DFT results

When Zn4SBr6 [F-43m] is calculated with HSE06, the calculated direct gap E_g^dir is 4.26 eV.
When a sheet of Bi2Te2S [R-3m] (2 layers) is calculated with PET-OMAD-S+D3(BJ) (machine-learned potential), the cleaving energy is 0.67 J m-2.